Calculated properties

Within DFT (r2SCAN), K₂V(CN₂)₂N [Cmm2, no. 35] is found to have a volume of the unit cell (Z = 2) of 343.0 Å³ and a volume per atom of 17.15 Å³. NbNiSi₃ [Cmmm, no. 65] was studied in hybrid DFT (HSE06), where its unit-cell volume (Z = 4) equals 281.4 Å³. Within r2SCAN+SOC, Hf₃Al [Pm3̄n, no. 223] is found to have a unit cell volume of 163.3 Å³, a number of atoms in the cell of 8 and a volume per atom of 20.42 Å³. Within r2SCAN+rVV10, Li₃Ga₂ [R3̄m, no. 166] is found to have a unit cell volume (hexagonal axes) of 221.2 Å³ and a number of atoms in the cell of 15. Within DFT (PBEsol), Zr₂CoGa [P2₁/m, no. 11] is found to have a cell volume (8 atoms) of 139.8 Å³. Within DFT (PBEsol), nickel [Fm3̄m, no. 225] is found to have a unit cell volume (4 atoms) of 41.52 Å³. Within DFT (r2SCAN), SrTiNiP₂ [I4̄m2, no. 119] is found to have a unit cell volume of 187.7 Å³ and a number of formula units Z of 2. Cd3Zn2Se4Te [Imm2] was studied in Stillinger-Weber (force field), where its unit cell volume equals 533.4 Å³, its number of atoms in the cell equals 20 and its volume per atom equals 26.67 Å³. Within DFT (r2SCAN), cesium manganese bromide [P6₃/mmc, no. 194] (remark: not the ground state) is found to have a unit-cell volume (Z = 2) of 333.7 Å³. Mn5Ni6Al [Immm] was studied in DFT (r2SCAN), where its cell volume V (Z = 2) equals 295.6 Å³. Within r2SCAN+U, Sr₁₅Ni₁₆CrO₄₈ [P1, no. 1] is found to have a volume of the unit cell of 963.2 Å³, a number of formula units Z of 1 and a volume per atom of 12.04 Å³. FePt₈ [I4/mmm, no. 139] was studied in DFT (r2SCAN), where its cell volume V (Z = 2) equals 270.4 Å³ and its volume per atom equals 15.02 Å³. rock-salt yttrium antimonide [Fm3̄m, no. 225] was studied in DFT (PBEsol), where its unit-cell volume (8 atoms) equals 229.0 Å³ and its volume per atom equals 28.62 Å³. Mg₅HgTe₆ [P3m1, no. 156] was studied in DFT-LDA (remark: doubtful), where its cell volume V (Z = 1) equals 388.4 Å³. Within PBE+D3(BJ), Ag₂PNS₄ [Cm, no. 8] is found to have a unit cell volume of 297.7 Å³ and a number of formula units Z of 2. Within DFT (r2SCAN), Sr₂Bi [I4/mmm, no. 139] is found to have a volume of the conventional unit cell of 474.0 Å³ and a number of formula units Z of 4. TaRu₃Si₂ [P4/mmm, no. 123] was studied in OFR2, where its cell volume V (6 atoms) equals 80.22 Å³ and its volume per atom equals 13.37 Å³. Within DFT (r2SCAN), RuTaO₄ [P2₁2₁2, no. 18] is found to have a cell volume V (12 atoms) of 132.5 Å³. zinc-blende beryllium selenide was studied in DFT-LDA, where its unit cell volume equals 131.5 Å³, its number of formula units Z equals 4 and its volume per atom equals 16.43 Å³. InGaSb2 [P3m1] was studied in PET-OMAD-S+D3(BJ) (machine-learned potential), where its volume of the unit cell equals 121.4 Å³, its number of atoms in the cell equals 4 and its volume per atom equals 30.36 Å³. Within DFT (PBEsol), AgZnCdGaTe₄ [Pm, no. 6] is found to have a cell volume V of 244.1 Å³ and a number of atoms in the cell of 8. testibiopalladite (PdSbTe) was studied in PET-MAD-S 1.6 (machine-learned potential), where its unit-cell volume equals 289.0 Å³ and its number of formula units Z equals 4. Sr₆ZnFe₂WO₁₄ [C2, no. 5] was studied in r2SCAN+U, where its unit cell volume equals 622.1 Å³ and its number of atoms in the cell equals 48. Within PET-OMAD-S (machine-learned potential), Na₃AsSe₄ [P4̄2₁c, no. 114] is found to have a cell volume (16 atoms) of 389.0 Å³. Within DFT (r2SCAN), Ca₂(BF₄)₃Cl [C222₁, no. 20] is found to have a volume of the unit cell of 1076 Å³ and a number of atoms in the cell of 72. CsSrAsSe₄ [Pnma, no. 62] was studied in r2SCAN+rVV10, where its unit cell volume equals 913.6 Å³, its number of atoms in the cell equals 28 and its volume per atom equals 32.63 Å³. HfTaNbN₃ [Cm, no. 8] was studied in DFT (PBE), where its cell volume (24 atoms) equals 264.7 Å³. Cr₆CSe₂ [C2/m, no. 12] was studied in DFT (PBEsol), where its unit cell volume (18 atoms) equals 212.4 Å³. Ac₂RuGa [Amm2, no. 38] was studied in r2SCAN+rVV10, where its unit cell volume equals 222.7 Å³ and its number of atoms in the cell equals 8. SnPbO2 [Cm] was studied in rVV10, where its unit-cell volume equals 306.3 Å³ and its number of atoms in the cell equals 16. Within PET-OMat-S (machine-learned potential), Au₅Ag₄ [I4/mmm, no. 139] is found to have a cell volume V of 321.1 Å³ and a number of formula units Z of 2. HgBiSb [P3m1, no. 156] was studied in MACE-MPA-0 (machine-learned potential) (remark: doubtful: it relaxed to a cell whose proportions differ from the given one's by over 8%), where its unit cell volume equals 101.3 Å³, its number of atoms in the cell equals 3 and its volume per atom equals 33.77 Å³.